compound	symmetry	functional	remark	result
Al₃Ru₆TaZr₂	Cmmm	GGA-PBEsol	-	conventional cell volume 356.3 Å³; number of atoms in the cell 24
MgCuTeSe₃O₁₀	P1	r2SCAN+U+rVV10	-	conventional cell volume 216.5 Å³; number of formula units Z 1
Bi₂Hg	P6/mmm	GGA-PBE	-	conventional cell volume 92.65 Å³; number of atoms in the cell 3
La2Mg17	R-3m	GGA-PBEsol	-	conventional cell volume (hexagonal axes) 1386 Å³; number of formula units Z 3
Ga3P2Sb	Cm	CHGNet 0.3.0 (machine-learned potential)	-	conventional cell volume 555.3 Å³; number of atoms in the cell 24
ScBiSe₃	Pnma	r²SCAN	-	conventional cell volume 544.2 Å³; number of atoms in the cell 20; volume per atom 27.21 Å³
GaAuP₂S₆	R3	r²SCAN	-	conventional cell volume (hexagonal axes, Z = 3) 655.8 Å³
Zr₇LaKO₁₆	R3	r²SCAN	-	conventional cell volume (hexagonal axes) 959.2 Å³; number of formula units Z 3
Os₂U	Fd3̄m	GGA-PBEsol	-	conventional cell volume 411.7 Å³; number of formula units Z 8; volume per atom 17.15 Å³
Mg3HgO4	Pm-3m	r²SCAN	-	conventional cell volume 89.12 Å³; number of formula units Z 1
BiLa₄Te₃	Cmmm	GGA-PBEsol	-	conventional cell volume (Z = 2) 532.6 Å³; volume per atom 33.29 Å³
TiLu₂O₅	Cmcm	r²SCAN	-	conventional cell volume (Z = 4) 447.0 Å³
bixbyite In₂O₃	-	HSE06+D3	-	conventional cell volume 1022 Å³; number of atoms in the cell 80
OsSr₄O₆Cl	P1̄	r2SCAN+rVV10	-	conventional cell volume 214.3 Å³; number of formula units Z 1; volume per atom 17.86 Å³
BaTaBiO6	P312	r²SCAN	-	conventional cell volume 149.7 Å³; number of formula units Z 1
RhRbCs₃O₄	Cm	GGA-PBEsol	-	conventional cell volume 414.4 Å³; number of formula units Z 2; volume per atom 23.02 Å³
AgYO₃	R3̄c	MS-B86bl	-	conventional cell volume (hexagonal axes, Z = 6) 385.4 Å³
ScGeTe₃	P2₁/m	rVV10	-	conventional cell volume 307.8 Å³; number of atoms in the cell 10
Ni2GeSi	P21	GGA-PBE	-	conventional cell volume (8 atoms) 99.56 Å³; volume per atom 12.45 Å³
Na	Im-3m	EAM (force field)	-	conventional cell volume 78.99 Å³; number of atoms in the cell 2
GaPdGe	F4̄3m	r2SCAN+rVV10	-	conventional cell volume 208.8 Å³; number of formula units Z 4
Sc₃As₂S	Immm	r2SCAN+rVV10	-	conventional cell volume (12 atoms) 232.9 Å³; volume per atom 19.41 Å³
NaCl-type RbH	-	r²SCAN	-	conventional cell volume 215.8 Å³; number of formula units Z 4
SrYSn4	I-4m2	r2SCAN+SOC	-	conventional cell volume 367.2 Å³; number of formula units Z 2
GeZrO₄	P2₁/c	GGA-PBEsol	-	conventional cell volume (12 atoms) 134.1 Å³; volume per atom 11.17 Å³
2H-Ag	-	vdW-DF-C09	-	conventional cell volume (2 atoms) 33.43 Å³; volume per atom 16.72 Å³
Mn3PtN	R-3m	GGA-PBEsol	-	conventional cell volume (hexagonal axes) 165.0 Å³; number of formula units Z 3
ilmenite BiNaO₃	-	r²SCAN	-	conventional cell volume (hexagonal axes, 30 atoms) 429.6 Å³
As₄Te₃	C2/m	r²SCAN	doubtful: it relaxed to a cell whose proportions differ from the given one's by over 8%	conventional cell volume 376.4 Å³; number of formula units Z 2
TaGaO₄	Cmmm	SevenNet-l3i5 (machine-learned potential)	-	conventional cell volume (12 atoms) 135.6 Å³
Ba6CoNi2Ge3	Cm	HSE	doubtful	conventional cell volume (24 atoms) 903.8 Å³
MoNi3	Pmmn	r²SCAN	-	conventional cell volume (8 atoms) 92.47 Å³; volume per atom 11.56 Å³